Simulation summary

Q: What does r²SCAN-L give for Nb6WPt (I4/mmm)?
A: The unit cell volume (16 atoms) is 279.9 Å³.

Q: What does GFN1-xTB (tight binding) give for InB₅P₆ (#38)?
A: The unit cell volume (24 atoms) is 421.2 Å³.

Q: What does BLYP give for manganese telluride (#166)?
A: The volume of the conventional unit cell (hexagonal axes, Z = 3) is 157.9 Å³.

Q: What does PBEsol give for CuAgO₂ (#98)?
A: The unit cell volume (16 atoms) is 198.3 Å³.

Q: What does PBEsol give for Sr₂GaNbO₆ (#225)?
A: The conventional cell volume (40 atoms) is 488.9 Å³ and the volume per atom is 12.22 Å³.

Task: estimate the PBEsol result for delta′-niobium nitride.
Answer: cell volume 42.07 Å³, number of atoms in the cell 4 and volume per atom 10.52 Å³

Q: What does MS-B86bl give for K2PtCl6-type rubidium hexachlorotitanate?
A: The unit-cell volume (36 atoms) is 1178 Å³.

Task: estimate the optPBE-vdW result for ordered GaP₀.₇₅As₀.₂₅ (#38).
Answer: volume of the conventional unit cell (16 atoms) 348.2 Å³

Q: What does r²SCAN+rVV10 give for SrPdTeO₆ (#149)?
A: The conventional cell volume (Z = 1) is 124.9 Å³.

Q: What does r²SCAN give for Y₃GaC (#221)?
A: The unit cell volume is 114.4 Å³, the number of atoms in the cell is 5 and the volume per atom is 22.88 Å³.

Q: What does SevenNet-l3i5+D3(BJ) (machine-learned potential) give for gadolinium fluorosulfide (#129)?
A: The unit cell volume is 99.62 Å³ and the number of atoms in the cell is 6.

Q: What does r²SCAN give for Mg3Co4Ge3 (P4/nmm)?
A: The volume of the unit cell is 592.0 Å³ and the number of formula units Z is 4.